Calculated properties

When the gadolinium iridium silicide GdIrSi₃ in No. 107 is calculated with GGA-PBEsol (remark: other calculations of this phase find no net moment), the magnetic moment is 6.89 μB/formula unit.
We ran r²SCAN on monoclinic NiP₂ in No. 15 and found that its magnetic moment is 0.00 μB/formula unit.
We ran r2SCANh on the barium thorium nitride BaThN₂ in No. 194 and found that its magnetic moment is 0.00 μB/formula unit.
We ran r2SCAN+rVV10 on Ba6Bi2PSe in P21/c and found that its magnetic moment is 0.98 μB/formula unit.
We ran r²SCAN on KBaTi₄Si₈O₂₄ in No. 12 (remark: the magnetic order is undecided) and found that its magnetic moment is 3.00 μB/formula unit.
We ran r²SCAN on the molybdenum aluminum silicide Mo₈AlSi₁₅ in No. 99 and found that its magnetic moment is 0.00 μB/formula unit.
We ran r²SCAN on inverse Heusler Cr₂CoGa and found that its magnetic moment is 0.1 μB/formula unit.
When Eu₄SSe₂Te in No. 65 is calculated with LDA+U+SOC (remark: another spin order may be lower), the magnetic moment is 27.82 μB/formula unit.
We ran HSE on Bi₂O₂(SeO₄) in No. 15 and found that its magnetic moment is 0.00 μB/formula unit.
When Mn₄Ru₃Al intermetallic in No. 71 is calculated with MVS (remark: another spin order may be lower), the magnetic moment is 13.02 μB/formula unit.
When the tin iridium oxide SnIrO₄ in No. 65 is calculated with r²SCAN (remark: the magnetic order is undecided), the magnetic moment is 0.00 μB/formula unit.
When DyY₂O₄Cl in No. 123 is calculated with GGA-PBE (remark: another spin order may be lower), the magnetic moment is 5.00 μB/formula unit.